First-principles data

crystal & symmetry & theory & result \\
\hline
NH4La(C2O4)(SO4)·H2O & P21/c & r2SCAN+rVV10 & elastic constant (C11) 96.5 GPa; elastic constant (C12) 42.5 GPa; elastic constant (C13) 36.8 GPa; elastic constant (C22) 48.5 GPa; elastic constant (C23) 36.0 GPa; elastic constant (C33) 48.9 GPa \\
KAgZrTe3 & P21/m, no. 11 & r2SCAN+rVV10 & hole mass (along b) 0.18 m_e; hole mass (along [101]) 0.96 m_e; hole mass (at 15° from [10−1]) 4.5 m_e \\